First-principles data

* Ti4PtZn in C2/m: LDA volume of the conventional unit cell 180.6 Å³, number of formula units Z 2
* Ba7Ca(O2)8 in Cm: PBE0 unit cell volume 783.4 Å³, number of atoms in the cell 48
* ZnHg3Te4 in R3m: BEEF-vdW unit-cell volume (hexagonal axes) 869.8 Å³, number of atoms in the cell 24
* NaMnP2O7 in C2: r2SCAN+U volume of the unit cell 245.1 Å³, number of atoms in the cell 22